Simulation summary

Cu3Ag (P21/m) by DFT (r2SCAN) -> electrons per atom (filled shells, Cu 3d) 9.8, band centre from the Fermi level (filled shells, Cu 3d) -2.85 eV, electrons per atom (filled shells, Ag 4d) 9.8, band centre from the Fermi level (filled shells, Ag 4d) -5.11 eV